Computed values

At the DFT (PBE) level, ordered Zr₀.₅Ti₀.₅O₂ (I4̄m2, tetragonal) shows a volume of the unit cell of 157.3 Å³, a number of atoms in the cell of 12 and a volume per atom of 13.11 Å³.
At the LC-ωPBE level, Pb2Zr3O8 (C2/m) shows a volume of the unit cell (26 atoms) of 427.1 Å³.
At the CHGNet 0.3.0 (machine-learned potential) level, O3-NaO₂Rh shows a volume of the unit cell (hexagonal axes) of 134.2 Å³ and a number of formula units Z of 3.
According to HSE06+D3(BJ), P₂STe₂ (R3̄m, rhombohedral) has a volume of the unit cell (hexagonal axes, Z = 3) of 320.1 Å³ and a volume per atom of 21.34 Å³.
At the HSE06 hybrid DFT level, Ir₂Ni (P3̄m1, trigonal) shows a volume of the unit cell (Z = 1) of 40.22 Å³ and a volume per atom of 13.41 Å³.
According to r²SCAN+rVV10, GaC₂H₆TeI (P1, triclinic) has a volume of the unit cell (Z = 1) of 172.6 Å³.
According to r2SCAN meta-GGA, Sb₃Sr₃V (P2₁/c, monoclinic) has a volume of the unit cell of 1950 Å³ and a number of atoms in the cell of 56.
At the HISS level, Mo₃V₂Zr (P2/m, monoclinic) shows a volume of the unit cell (Z = 1) of 93.02 Å³.
At the DFT (PBEsol) level, PdZn₅ (Cmmm, orthorhombic) shows a volume of the unit cell of 164.3 Å³ and a number of atoms in the cell of 12.
At the r2SCAN meta-GGA level, Cd₇Ge (P4/mmm, tetragonal) shows a volume of the unit cell (8 atoms) of 172.5 Å³.
According to DFT (PBE), SrAl4 (I4/mmm) has a volume of the unit cell (10 atoms) of 224.1 Å³.
At the DFT (PBEsol) level, Ge₄SiSn (P2₁, monoclinic) shows a volume of the unit cell of 286.8 Å³ and a number of atoms in the cell of 12.
At the r2SCAN meta-GGA level, Ga₂Hf₃Zr (Fmm2, orthorhombic) shows a volume of the unit cell of 474.5 Å³, a number of formula units Z of 4 and a volume per atom of 19.77 Å³.
At the DFT (PBEsol) level, Ge₂Hf (I4/mmm, tetragonal) shows a volume of the unit cell of 104.7 Å³ and a number of atoms in the cell of 6.
According to DFT (PBEsol), MgHg3Te4 (P-43m) has a volume of the unit cell (8 atoms) of 273.9 Å³.
According to PET-OMAD-S (machine-learned potential), AlNiTi₆ (Pm3̄, cubic) has a volume of the unit cell (Z = 1) of 121.7 Å³.